DFT results

We ran r²SCAN on Zr4Zn2In5 (space group P2/m, monoclinic) and found that its unit cell volume (Z = 1) is 229.4 Å³ and its volume per atom is 20.86 Å³.